Simulation summary

Task: estimate the r2SCAN+rVV10 with dielectric-dependent hybrid r2SCAN band edges result for CuInS2(110) (I-42d) covered by GaP(110) (F-43m) (remark: this method missed its lab check).
Answer: conduction band lineup (GaP measured from CuInS2) 1.03 eV